First-principles data

rev-vdW-DF2 run on Hf4TaS9Te (P3m1) finished: conventional cell volume = 330.8 Å³, number of atoms in the cell = 15
DFT (r2SCAN) run on rhombohedral intermetallic La₂Th (R3m) finished: conventional cell volume (hexagonal axes, 9 atoms) = 317.7 Å³
DFT (r2SCAN) run on orthorhombic intermetallic MgZr₆Bi (Amm2) finished: conventional cell volume = 369.8 Å³, number of formula units Z = 2
OFR2 run on Pb (Fm-3m) finished: conventional cell volume = 120.0 Å³, number of atoms in the cell = 4
B3LYP run on PbCu16Si7O24 (Pm) finished: conventional cell volume (48 atoms) = 661.0 Å³
DFT (r2SCAN) run on orthorhombic Ni₂SeO₃ClF (P2₁2₁2₁) finished: conventional cell volume = 425.0 Å³, number of formula units Z = 4
PET-OMat-S (machine-learned potential) run on rhombohedral Pb₂SSe (R3̄m) finished: conventional cell volume (hexagonal axes, 12 atoms) = 342.2 Å³, volume per atom = 28.52 Å³
hybrid DFT (HSE06) run on cubic iron platinum rhodium germanide (FePtRhGe) (F4̄3m) (remark: doubtful) finished: conventional cell volume = 225.6 Å³, number of atoms in the cell = 16
WC run on face-centered cubic gold finished: conventional cell volume (4 atoms) = 68.56 Å³
DFT (r2SCAN) run on monoclinic intermetallic La₅Cu₂Au₅ (C2/m) finished: conventional cell volume (24 atoms) = 602.9 Å³
r2SCAN+rVV10 run on orthorhombic Ba₃TeS₂ (Immm) finished: conventional cell volume = 433.2 Å³, number of atoms in the cell = 12
SevenNet-l3i5 (machine-learned potential) run on tetragonal lanthanum lutetium gallium oxide (LaLuGa₂O₆) (I4̄2m) finished: conventional cell volume = 230.0 Å³, number of atoms in the cell = 20, volume per atom = 11.50 Å³
B3LYP run on alpha-Cd3P2 (P42/nmc) finished: conventional cell volume (40 atoms) = 1015 Å³, volume per atom = 25.37 Å³
DFT-PBEsol run on orthorhombic MgGeAsP (I2₁2₁2₁) finished: conventional cell volume = 372.5 Å³, number of atoms in the cell = 16, volume per atom = 23.28 Å³
DFT-PBEsol run on cubic intermetallic Be₄ReGa (F4̄3m) finished: conventional cell volume (Z = 4) = 234.9 Å³, volume per atom = 9.787 Å³
DFT (r2SCAN) run on orthorhombic copper mercury oxide (Cu₂HgO₄) (Pbcm) finished: conventional cell volume (Z = 4) = 321.4 Å³, volume per atom = 11.48 Å³
PBE+D3(BJ) run on gray arsenic (R3̄m) finished: conventional cell volume (hexagonal axes, 6 atoms) = 125.4 Å³
rev-vdW-DF2 run on IrO2 (P42/mnm) finished: conventional cell volume = 64.38 Å³, number of atoms in the cell = 6
hybrid DFT (HSE06) run on monoclinic intermetallic V₂Co₃ (P2₁/m) finished: conventional cell volume (10 atoms) = 110.9 Å³
GFN1-xTB (tight binding) run on orthorhombic GeSi₂ (Imma) finished: conventional cell volume (Z = 4) = 272.4 Å³, volume per atom = 22.70 Å³
MACE-MPA-0 (machine-learned potential) run on Hg3Cu (Pm-3m) finished: conventional cell volume (Z = 1) = 82.93 Å³
DFT-PBE run on tetragonal iron chromium oxide (Fe₂CrO₆) (I4₁22) finished: conventional cell volume = 1289 Å³, number of atoms in the cell = 36
r2SCAN+rVV10 run on orthorhombic magnesium carbide (MgC) (Pma2) finished: conventional cell volume = 1300 Å³, number of formula units Z = 40
hybrid DFT (HSE06) run on monoclinic intermetallic SrPdZnGa (Cm) finished: conventional cell volume = 186.3 Å³, number of atoms in the cell = 8